First-principles data

Q: What does HSE06 give for MgScGaO4 (Imma)?
A: The ion-clamped dielectric constant is 3.53, the refraction index is 1.88, the refractive index anisotropy (Δn) is 0.026, the electronic zero-frequency reflectivity R(0) is 0.093 and the electronic contribution to the polarizability is 8.32 Å³ per formula unit.

Q: What does HSE06 give for C12H16F6N2O4V2 (P-1)?
A: The ion-clamped dielectric constant is 2.82, the refraction index is 1.68, the refractive index anisotropy (Δn) is 0.392, the electronic zero-frequency reflectivity R(0) is 0.064 and the electronic contribution to the polarizability is 34.7 Å³ per formula unit.

Q: What does HSE06 give for NaZnSiO3(OH) (P212121)?
A: The ion-clamped dielectric constant is 2.52, the refraction index is 1.59, the refractive index anisotropy (Δn) is 0.027, the electronic zero-frequency reflectivity R(0) is 0.052 and the electronic contribution to the polarizability is 7.39 Å³ per formula unit.

Q: What does HSE06 give for BaSrTiS4 (P21/m)?
A: The ion-clamped dielectric constant is 4.73, the refraction index is 2.17, the refractive index anisotropy (Δn) is 0.046, the electronic zero-frequency reflectivity R(0) is 0.137 and the electronic contribution to the polarizability is 24.7 Å³ per formula unit.

Q: What does r2SCANh give for Sn3GeS4 (R3)?
A: The ion-clamped dielectric constant is 9.21, the lowest optical phonon frequency at Γ is 35 1/cm and the top of the phonon spectrum at Γ with the LO–TO correction applied is 309 1/cm.

Task: estimate the r²SCAN result for NaScGe2O6 (C2/c).
Answer: ion-clamped dielectric constant 3.26, ionic contribution to the dielectric constant 6.08, refraction index 1.81, refractive index anisotropy (Δn) 0.031, electronic zero-frequency reflectivity R(0) 0.083 and electronic contribution to the polarizability 12.7 Å³ per formula unit

Task: estimate the HSE06 result for Ba3Ga2N4 (Pnna).
Answer: ion-clamped dielectric constant 5.88, refraction index 2.43, refractive index anisotropy (Δn) 0.102, electronic zero-frequency reflectivity R(0) 0.173 and electronic contribution to the polarizability 24.2 Å³ per formula unit

Task: estimate the HSE06 result for beryllium oxide (P42/mnm).
Answer: ion-clamped dielectric constant 2.86, refraction index 1.69, refractive index anisotropy (Δn) 0.013, electronic zero-frequency reflectivity R(0) 0.066 and electronic contribution to the polarizability 1.30 Å³ per formula unit
As measured, BeO (P63mc) has an electronic permittivity of 2.95 (square of refractive index) and a size of the birefringence of 0.014 (single crystal). As measured, BeO (hexagonal, P63mc) has a refractive index of 1.72 (at 589 nm).

Q: What does HSE06 give for molybdenum ferrite (C2/m)?
A: The ion-clamped dielectric constant is 6.52, the refraction index is 2.55, the refractive index anisotropy (Δn) is 0.351, the electronic zero-frequency reflectivity R(0) is 0.191 and the electronic contribution to the polarizability is 12.4 Å³ per formula unit.

Q: What does HSE06 give for YSi3N5 (P212121)?
A: The ion-clamped dielectric constant is 4.64, the refraction index is 2.15, the refractive index anisotropy (Δn) is 0.011, the electronic zero-frequency reflectivity R(0) is 0.134 and the electronic contribution to the polarizability is 13.3 Å³ per formula unit.

Q: What does HSE06 give for In3CrF6 (R-3)?
A: The ion-clamped dielectric constant is 5.11, the refraction index is 2.26, the refractive index anisotropy (Δn) is 0.276, the electronic zero-frequency reflectivity R(0) is 0.149 and the electronic contribution to the polarizability is 22.7 Å³ per formula unit.

Q: What does r²SCAN give for Sr6BiAl(BO3)6 (R-3)?
A: The ion-clamped dielectric constant is 3.18, the lowest optical phonon frequency at Γ is 83 1/cm, the top of the phonon spectrum at Γ with the LO–TO correction applied is 1354 1/cm and the average frequency of the IR-active modes is 166 1/cm.